Q: What does PET-OMat-S (machine-learned potential) give for VW2MoSi8 [P4/mmm, #123]?
A: The Voigt–Reuss–Hill shear modulus is 153.8 GPa, the E_VRH is 366.9 GPa, the elastic stiffness coefficient c11 is 338.1 GPa, the elastic stiffness coefficient c12 is 142.7 GPa, the elastic stiffness coefficient c13 is 100.5 GPa and the elastic stiffness coefficient c33 is 433.3 GPa.